DFT results

Within r2SCAN+rVV10, hexagonal VCrS<sub>4</sub> (space group P-6m2) is found to have a minimum Cr–S interatomic distance of 2.32 angstrom and a minimum V–S interatomic distance of 2.35 angstrom.
cubic Na<sub>2</sub>KSb (space group Fm-3m) (start: HSE06) was studied in GW (G0W0@HSE06), where its theoretical VBM–CBM gap equals 2.05 eV. In the lab, it shows a band gap of 1.0 eV (cubic, AlCu2Mn type, p-type).
Within r2SCAN+rVV10, monoclinic CuRbCl<sub>3</sub> (space group C2/c) (at a temperature of 300 K) is found to have a 50% thermal conductivity accumulation frequency of 29 1/cm and a 90% thermal conductivity accumulation frequency of 67 1/cm.
Within r2SCAN, orthorhombic AlScMnS<sub>4</sub> (space group Imma) (at a temperature of 300 K) is found to have a lattice thermal conductivity (k<sub>L</sub>) of 6.3 W/m-K, a lattice thermal conductivity κ<sub>pure</sub> of isotopically pure material of 6.4 W/m-K, a lattice thermal conductivity κ<sub>L</sub> for 100 nm grains of 3.2 W/m-K, a lattice heat diffusivity of 3.4 mm²/s, a constant-volume heat capacity of 1.85 MJ/(m³ K) and an anharmonic linewidth/frequency (heat-capacity-weighted, %) of 2.1.
Within r2SCAN, tetragonal SnGa<sub>3</sub>Zn<sub>4</sub>Sr<sub>2</sub> (space group P-4m2) (at 2 gigapascals) is found to have a DOS within ~0.2 eV of E<sub>F</sub> of 0.326 states/eV per atom.
tetragonal SnRhBaGe<sub>2</sub> (space group I4mm) was studied in r2SCAN, where its second-order elastic constant C<sub>11</sub> equals 134 GPa, its second-order elastic constant C<sub>12</sub> equals 52.1 GPa, its second-order elastic constant C<sub>13</sub> equals 53.2 GPa, its second-order elastic constant C<sub>33</sub> equals 134 GPa, its second-order elastic constant C<sub>44</sub> equals 38.1 GPa and its second-order elastic constant C<sub>66</sub> equals 37.7 GPa.
Within r2SCAN, Tl3Y2CrS6 (space group C2/m) is found to have a m<sub>e</sub>* of 2.30 m0.
Within r2SCAN, tetragonal ZnPdYGe<sub>2</sub> (space group I-4m2) is found to have a visible light transmission (VLT) through a 10 nm film of 29 %, a width of the energy range where the principal components of Re ε differ in sign of 0.05 eV and an avg. Im ε<sub>inter</sub> for λ from 800 to 2500 nm of 27.
Within r2SCAN, hexagonal AuAgCs<sub>2</sub>Te<sub>2</sub> (space group P-6m2) is found to have a theoretical gap between the highest occupied and lowest unoccupied levels of 0.000 eV.
Within r2SCAN, YPt2Si2 (space group Fmmm) is found to have a N_4d(E<sub>F</sub>) of Y in states/(eV·Y atom) of 0.51, a N_5d(E<sub>F</sub>) of Pt in states/(eV·Pt atom) of 0.28 and a N_3p(E<sub>F</sub>) of Si in states/(eV·Si atom) of 0.27.
Within HSE06, hexagonal AlGaHf (space group P-6m2) is found to have a DOS within ~0.2 eV of E<sub>F</sub> of 0.331 states/eV per atom and an average v<sub>F</sub> of 7.667 10⁵ m/s.
The neutral point defect Vac<sub>As</sub> in cubic ordered In<sub>0.25</sub>Al<sub>0.75</sub>As (space group P-43m) (under arsenic-rich conditions) was studied in r2SCAN, where its formation energy E<sub>f</sub> equals 3.97 eV.